Computed values

SnGeO₂ in Pmn2₁; rev-vdW-DF2; volume of the unit cell 145.2 Å³; number of formula units Z 2
Mg4Rh8Al3Si in Pm-3m; DFT (r2SCAN); conventional cell volume 217.7 Å³; number of formula units Z 1
CuIn₄ in Pm-3m; DFT (r2SCAN); unit cell volume (5 atoms) 130.5 Å³; volume per atom 26.09 Å³
Sr2YScPt4Zn2 in C222; DFT-PBEsol; cell volume (20 atoms) 428.9 Å³; volume per atom 21.45 Å³
ScIrCo4 in F-43m; DFT (r2SCAN); volume of the conventional unit cell (Z = 4) 305.5 Å³
Y₂PbSnO₆ in R-3; MACE-MPA-0 (machine-learned potential); cell volume V (hexagonal axes, Z = 3) 479.1 Å³
ZnBi₂ in P6/mmm; r²SCAN+D3(BJ); volume of the conventional unit cell 83.97 Å³; number of formula units Z 1
La₂GeTaN₅ in Cmc2₁; DFT (r2SCAN); unit cell volume (Z = 4) 498.2 Å³
Co₂FeSbO₆ in R3; r²SCAN+U; unit-cell volume (hexagonal axes) 320.7 Å³; number of formula units Z 3; volume per atom 10.69 Å³
Na₅Hf₂F₁₃ in C2/m; DFT (r2SCAN); cell volume 524.4 Å³; number of formula units Z 2
BaTiSi3O9 in P-6c2; revPBE; conventional cell volume 393.7 Å³; number of formula units Z 2
BaCuAuF6 in C2; DFT-PBEsol; unit cell volume (Z = 2) 282.7 Å³; volume per atom 15.70 Å³